Simulation summary

- Zr2NiP [P21/m]: the RPA on formation and cohesion (on r2SCAN's orbitals) RPA cohesive energy 5.91 eV atom⁻¹
- chalcopyrite CuGaS2 [I-42d], +1.5% uniaxial strain along [100], other dimensions held: HSE conduction-band effective mass 0.19 mₑ; vs lab value: unstrained CuGaS2 (I-42d): electron mass 0.13 m_e (phase-shift-difference)